Task: estimate the Boltzmann transport at a constant relaxation time (r²SCAN's bands fitted to HSE06's, with spin-orbit coupling) result for Hf4Te3Se3S2 in #156 (temperature: 300, bands: hse06, doping: 20).
Answer: Seebeck coefficient at 300 K and a hole concentration of 10²⁰ cm⁻³ in the constant relaxation time approximation 60 μV/K, transport effective mass of holes for p = 10²⁰ cm⁻³ at 300 K 0.26 m0, Nv*K* for holes (p = 10²⁰ cm⁻³, T = 300 K) 2.1, p-type PF_max (300 K, τ = 10 fs) 7.0 μW/(cm K²), p-type PF_max (best axis, 300 K, τ = 10 fs) 10.6 μW/(cm K²) and peak σS² along the most favourable axis relative to σS² along the least favourable axis at equal p-type doping (300 K) 433.5